Crystal & Symmetry & Case & Functional & Remark & Result & lab value \\
\hline
Amm2 BaTiO3(010) on Fm-3m SrF2(110) & - & - & r2SCAN+rVV10 & - & ideal work of separation 0.879 J m-2; shortest film–substrate distance 2.40 Å; dipole potential step across the interface 1.32 eV & - \\
P-3m1 MgBr2(0001) on P42/mnm SnO2(100) & - & - & r2SCAN+rVV10 with HSE06 band edges & - & valence-band offset (MgBr2 minus SnO2) 1.17 eV; conduction-band offset (MgBr2 minus SnO2) 3.78 eV & - \\
NiMn2Ge & F-43m & - & DFT (r2SCAN) & - & shortest Mn–Ge distance 2.56 Å; shortest Mn–Mn bond length 2.56 Å; shortest Mn–Ni distance 2.56 Å & - \\
BiMn4Sb3 & Pmm2 & - & DFT (r2SCAN) & - & total DOS at the Fermi energy calculated with SOC 0.40 per eV per atom & - \\
melt-quenched amorphous Si0.52Y0.21Mg0.17Al0.1O1.218N0.305 & - & - & r2SCAN+rVV10 & a learned potential made the glass & cv (harmonic, 100 K) 0.223 J g⁻¹ K⁻¹; cv (harmonic, 150 K) 0.361 J g⁻¹ K⁻¹; cv (harmonic, 200 K) 0.474 J g⁻¹ K⁻¹; cv (harmonic, 250 K) 0.566 J g⁻¹ K⁻¹; cv (harmonic, 300 K) 0.639 J g⁻¹ K⁻¹; cv (harmonic, 400 K) 0.745 J g⁻¹ K⁻¹ & - \\
Cu7Zn2Al & Cmmm & - & DFT (r2SCAN) & - & average volume per atom 12.1 Å3/atom & - \\
Cu4La & I-4m2 & - & DFT (r2SCAN) & - & ε″ (interband, 0.5 eV) 130; ε″ (interband, 0.75 eV) 73; ε″ (interband, 1 eV) 47; ε″ (interband, 1.25 eV) 33; ε″ (interband, 1.5 eV) 24; ε″ (interband, 2 eV) 13 & - \\
Cu2MoTi5 & I4/mmm & - & BEEF-vdW & - & near-Fermi-level density of states (DOS, window half-width ≈ 0.4 eV) 1.351 states/eV per atom & - \\
ordered In0.5Al0.5As0.5Sb0.5 & R3m & neutral Sb(Al), calculated in a cell of 28 atoms & DFT (r2SCAN) & - & average outward displacement of the defect's nearest neighbors 0.276 Å; largest displacement magnitude among host-lattice atoms 0.307 Å & - \\
C18H9BBrF2N3 & P-1 & - & r2SCAN+rVV10 shifted to the HSE06 gap & - & theoretical absorption onset energy minus bandgap 0.07 eV; lowest photon energy with direct absorption coefficient α_dir ≥ 10 μm⁻¹ 2.23 eV; direct optical absorption coefficient α at λ = 589 nm 0.00 per μm; theoretical maximum power conversion efficiency of a 0.5 μm thick solar cell from direct absorption 12.5 % & - \\
Sr7Ca3 & C2/m & - & DFT (r2SCAN) & - & elastic constant C44 15.1 GPa; elastic constant C55 13.8 GPa; elastic constant C66 15.1 GPa; elastic constant C15 -4.1 GPa; elastic constant C25 0.1 GPa; elastic constant C35 3.9 GPa & - \\
FeTiSi2 & Immm & - & DFT (r2SCAN) & - & g(EF) 0.43 per eV per atom & - \\
Cu3La4Sb8 & I-42m & - & r2SCAN+rVV10 & - & ωp 4.44 eV; RMS Fermi velocity 7.69 ×10⁵ m/s; interconnect figure of merit ρλ 21.5 ×10⁻¹⁶ Ω m²; minimum plasma frequency 1.52 eV; maximum plasma energy ħω_p 5.33 eV; resistivity × MFP along the best axis 15.3 ×10⁻¹⁶ Ω m² & - \\
Lu3Ga5O12 garnet & - & H(i), under the most favorable growth conditions for the defect & r2SCAN with HSE06 band edges & - & formation energy at the VBM for charge state +1 -1.90 eV; formation energy at the VBM for charge state -1 6.71 eV & - \\
IrSF & P3m1 & conduction electrons & r2SCAN + spin-orbit coupling & The undoped crystal's own electrons and holes change the coefficient by 10 μV/K or more up to 10¹⁸ per cm³ at 900 K, and the second set's often at heavier doping and lower temperature too. Those values hang on the gap, and on giving electrons and holes the same relaxation time. r2SCAN usually makes a gap too narrow. HSE06 gives these bands a gap of 1.90 eV & S at carrier concentration 1e+18 cm⁻³ and T = 300 K -717 uV/K; S at carrier concentration 1e+19 cm⁻³ and T = 300 K -519 uV/K; S at carrier concentration 1e+20 cm⁻³ and T = 300 K -322 uV/K; S at carrier concentration 1e+21 cm⁻³ and T = 300 K -135 uV/K & - \\
scheelite-type AgTcO4 & I41/a & - & DFT (r2SCAN) & - & εs 9.0 & - \\
ZnO & F-43m & - & DFT (r2SCAN) & doubtful: two programs disagree under PBEsol & ε∞ (isotropic average) 4.507; polarization-averaged long-wavelength refractive index 2.123 & ZnO (wurtzite, P63mc): electronic permittivity = 3.7 (298 K); ZnO (zincite, P63mc): refractive index = 2.004 (at 589 nm, single value) \\
Fe3O5B & P2/m & - & r2SCAN+U & - & elastic constant C44 29.1 GPa; elastic constant C55 90.0 GPa; elastic constant C66 55.7 GPa; elastic constant C15 -8.8 GPa; elastic constant C25 4.1 GPa; elastic constant C35 -12.6 GPa & - \\
Ti2MnNiO6 & R3 & - & r2SCAN+U & - & theoretical minimum direct band gap 2.47 eV & - \\
defect chalcopyrite Al2HgSe4 & - & - & DFT (r2SCAN) & signs depend on the cell's orientation & Pockels coefficient r41 -5.48 pm/V; Pockels coefficient r63 -5.02 pm/V; Pockels coefficient r51 1.07 pm/V; Pockels coefficient r13 0.72 pm/V & - \\
RhLaSr3O6 & R-3c & - & DFT (r2SCAN) & without LO-TO splitting & maximum zone-center phonon frequency (no LO-TO splitting) 545 cm⁻¹ & - \\
(3 3 1) ordered In0.75Al0.25Sb surface & P-43m & - & r2SCAN+rVV10 & - & surface formation energy 0.70 J m-2 & - \\
Na8ZrSi6O18 & R-3m & - & r2SCAN shifted to the HSE06 gap & - & no(589 nm) 1.60; n (E ∥ c, λ = 589 nm) 1.61 & - \\
PtCa3Ba & Pm-3m & - & DFT (r2SCAN) & - & logarithmic volume derivative of the magnetic moment 0.30; bulk modulus under hydrostatic loading 28.1 GPa & - \\